tetragonal VMo7 in P4/mmm, No. 123
functional: r2SCAN
DOS at the Fermi level: 0.48 per eV per atom

amorphous Si72Mg28 oxynitride with 21% N
functional: a learned potential
dens.: 2.621 g cm⁻³
atomic density (N): 78.690 atoms/nm³
mean cation coordination number: 4.203

Co2Ni4Cu in R-3m
functional: r2SCAN
net magnetic moment μ: 0.93 μB/atom

cubic MgO2, +3% uniaxial deformation along [001]
functional: PBEsol
mean atomic volume: 9.6 Å³/atom